Computed values

K2HoYTe4 (space group P2/m); DFT-HSE06 (remark: 4f levels left out); calculated lowest direct bandgap: 1.94 eV; calculated Eg^SOC: 1.64 eV; calculated minimum vertical band gap in the presence of SOC: 1.64 eV
intermetallic Zr2AuZn3 (space group Fmmm); DFT-r2SCAN; atomic volume: 17.4 Å3/atom
ordered RhIn0.2Al0.8 (space group P4/mmm); DFT-r2SCAN; TCR at 300 K: 0.38 % per K; ρ(77 K): 0.85 μΩ-cm; 8 nm wire resistivity at 300 K along the best of three axes: 36 μΩ-cm; current-weighted electron mean free path at 300 K: 39 nm; Drude relaxation time at 300 K: 35 fs; electronic thermal conductivity LσT at 300 K (Wiedemann–Franz): 110 W/(m·K)
nickel manganese iron sulfide NiMnFeS3 (space group P2_1/m); r2SCAN+rVV10; occupation n_3d per Ni atom: 8.7; occupied Ni 3d band center relative to the Fermi level: -2.35 eV; occupation n_3d per Mn atom: 5.4; occupied Mn 3d band center relative to the Fermi level: -3.47 eV; occupation n_3d per Fe atom: 6.5; occupied Fe 3d band center relative to the Fermi level: -3.77 eV
hexagonal MoP (10-10) deposited on orthorhombic Ca3GeO (121); r2SCAN+rVV10; smallest cross-interface atomic separation: 2.78 Å; dipole potential step across the interface: 3.17 eV
Ge2TeSe (space group R3m); DFT-HSE06; ε∞: 14.7; index of refraction (n): 3.84; optical birefringence: 0.415; sub-bandgap reflectance: 0.344; clamped-ion polarisability: 21.0 Å³ per formula unit
KCe2Te6 (space group Amm2); r2SCAN+rVV10; E_f: -1.21 eV atom⁻¹
ZrS2 (zirconium disulfide) (space group P2_1/m), for T = 300 K; DFT-r2SCAN; phonon thermal conductivity along the a axis: 6.5 W/(m·K); lattice thermal conductivity along [010]: 11 W/(m·K); κL along c: 11 W/(m·K) [lab value: ZrS2 (P-3m1): thermal conductivity 2.22 W/(m K)]